compound; space group; method; remark; E_form [eV/atom]
CuGeON; Pmc21, no. 26; r2SCAN; -; -0.6
SrPdO3; P63/mmc; SCAN; -; -1.7
BSiAsN4; R3, no. 146; PET-OMat-S (machine-learned potential); -; -0.5
Ta4TiPt3; Cmmm; PET-MAD-S 1.6 (machine-learned potential); doubtful: it relaxed to a cell whose proportions differ from the given one's by over 8%; -0.5
Sn12Ge11TeO48; Cmmm, no. 65; B3LYP; -; -1.6
AgGaAl4; P2/c; r2SCAN; -; 0.1
MnTiF6 (manganese hexafluorotitanate); R-3, no. 148; PBEsol; -; -3.0
TiGe3; I4/mmm, no. 139; PBEsol; -; -0.1
TiCu3Al2; P4/mmm, no. 123; PBEsol; -; -0.2
Ba2Pd2As; C2/m, no. 12; r2SCAN+rVV10; -; -0.8
skutterudite CeFe4P12; -; BLYP; -; -0.5
Ru2VO4F2; C2/m, no. 12; r2SCAN+U; -; -1.6